Calculated properties

* cubic Mn₃GaN (manganese gallium nitride) (Pm3̄m): DFT-r2SCAN (remark: doubtful) volume of the unit cell 64.25 Å³, number of formula units Z 1
* Ge5F12 (P21/c): DFT-r2SCAN cell volume (34 atoms) 512.0 Å³
* Zr6Hg2O (Fm-3m): DFT-r2SCAN unit cell volume (Z = 4) 712.1 Å³
* hexagonal NaY(CO₃)₂ (P6₃/m): DFT-r2SCAN volume of the conventional unit cell (20 atoms) 240.8 Å³
* tetragonal La₁₀CuAu intermetallic (I4/mmm): BEEF-vdW unit cell volume 808.0 Å³, number of atoms in the cell 24, volume per atom 33.67 Å³
* hexagonal Zr₂VMn₃ intermetallic (P6₃/mmc): DFT-r2SCAN conventional cell volume 198.7 Å³, number of atoms in the cell 12, volume per atom 16.56 Å³
* AgPt (P4/mmm): LAK volume of the conventional unit cell 35.03 Å³, number of atoms in the cell 2
* Cr (Im-3m): DFT-PBEsol volume of the unit cell 22.35 Å³, number of atoms in the cell 2, volume per atom 11.18 Å³
* orthorhombic CsNa₅Se₃ (cesium sodium selenide) (Cmcm): r2SCAN+rVV10 unit cell volume 987.1 Å³, number of atoms in the cell 36
* Li2InBS4 (I-4): PET-OMAD-S (machine-learned potential) cell volume 295.4 Å³, number of formula units Z 2
* monoclinic AgHgSe (silver mercury selenide) (C2/m): r2SCAN+rVV10 unit cell volume (Z = 4) 294.4 Å³
* monoclinic Cs₂HgCd₂Se₄ (cesium mercury cadmium selenide) (C2/m): r2SCAN+rVV10 unit cell volume 563.4 Å³, number of formula units Z 2
* cubic CaLaAuZn intermetallic (F4̄3m): DFT-r2SCAN unit cell volume 403.7 Å³, number of atoms in the cell 16
* tetragonal Ca₂ZrTiO₆ (calcium zirconium titanium oxide) (I4/m): MACE-MPA-0 (machine-learned potential) volume of the unit cell 251.5 Å³, number of formula units Z 2, volume per atom 12.57 Å³
* Mg2Al (C2/c): PET-OMAD-S (machine-learned potential) volume of the conventional unit cell (Z = 4) 240.0 Å³
* γ-Si₃N₄ (Fd3̄m): DFT-r2SCAN cell volume 461.9 Å³, number of atoms in the cell 56, volume per atom 8.248 Å³